[SevenNet-l3i5 (machine-learned potential)] LiNbBr3 (P63/mmc) (remark: doubtful: it relaxed to a cell whose proportions differ from the given one's by over 8%): unit cell volume (10 atoms) = 352.3 Å³
[r2SCAN] tetragonal MnRh₄ intermetallic (I4/m, #87): unit cell volume (Z = 2) = 137.3 Å³
[PBEsol] orthorhombic Cs1 O6 Sb1 Te1 (Imma, #74): unit cell volume (36 atoms) = 539.6 Å³, volume per atom = 14.99 Å³
[HSE06] ilmenite-type MnNiO₃: unit cell volume (hexagonal axes) = 281.3 Å³, number of atoms in the cell = 30